Compound  Space group  Case  Theory  Remark  Result
Mg3Au4Ga2  #12  -  r2SCAN  -  ρλ along the worst axis 13.9 ×10⁻¹⁶ Ω m²
Sc6RhAl5  Cmmm  -  r2SCAN  -  B_0 90 GPa
Sc5Ir4Ag  #123  -  r2SCAN  -  closest Sc–Ir contact distance 2.76 Å; closest Sc–Ag contact distance 2.99 Å
RbCrSn2Cl8  #2  -  r2SCAN+U+rVV10  -  magnitude of the Cr quadrupole coupling constant 6.44 MHz; maximum chromium nuclear quadrupole resonance (NQR) frequency 3.34 MHz; Sn-site V_zz -11.5 ×10²¹ V/m²; EFG asymmetry parameter η at the Sn site 0.23
Ag(001) deposited on HfO2(110) (polar orthorhombic hafnia structure)  -  -  r2SCAN+rVV10  this method failed a lab check: a work of adhesion's change between two substrates  work of separation (WoS) 1.05 J/m2; adhesion work (no more than twice the surface energy of the metal) 1.05 J/m2; Young–Dupré contact angle 101 °
Fe2TaGa  #225  -  r2SCAN  -  shear elastic modulus 98.8 GPa; Young's modulus of elasticity 246 GPa; negative ratio of transverse to axial strain 0.24; theoretical density 11.3 g cm⁻³; hydrostatic bulk modulus 160 GPa; A_U 0.49
NaAgNpBr6  P-31c  -  r2SCAN+U  -  largest sphere-integrated spin magnetic moment 3.01 μ_B
Rb2ReI2Br4  #87  -  r2SCAN+rVV10 shifted to the HSE06 gap  -  ordinary index n_o at 589 nm (E ⊥ c) 2.13; refractive index at 589 nm for light polarized along c 2.30
Ni3Au2CuSn6  #162  (10-10) surface, d_slab = 6.1 Å  N12  -  work function φ 3.95 eV
Sr8RuIr3  #221  -  LAK  -  computed VBM–CBM gap 0.00 eV
La2Cu4AgSn3  #115  -  r2SCAN  -  real part of the dielectric function at 633 nm 0.38; imaginary part of the dielectric function at 633 nm 16
NiIr  #166  (02-21) surface  r2SCAN  -  work function φ 5.02 eV
CuMgGe2O6  #15  -  r2SCAN  -  axial strain ε_a (%) at a volume strain of 1% 0.41; percent change in lattice parameter b per 1% change in volume 0.36; linear strain along c (%) per 1% increase in volume 0.39
NaAcI4  #12  -  r2SCAN+rVV10  -  E_hull 89 meV/atom; atomisation energy per atom 3.43 eV atom⁻¹; theoretical density 4.75 g cm⁻³; E_form (SOC) -1.615 eV atom⁻¹
Ag6TaNbS8  #115  -  r2SCAN+D3(BJ)-ATM  -  computed width of the largest electronic gap close to E_F 1.914 eV; computed gap between the highest occupied and lowest unoccupied levels 1.914 eV
ZnBe3Se4  #215  600 K  r2SCAN  -  ω at 50% κ_ph accumulation (100 nm grains) 86 cm⁻¹; ω at 90% κ_ph accumulation (100 nm grains) 173 cm⁻¹